SrGa3Cr9O19 (space group P63/mmc, no. 194)
functional: r2SCAN+U
energy above hull (E_hull): 0.0 meV/atom
theoretical density: 5.37 g/cc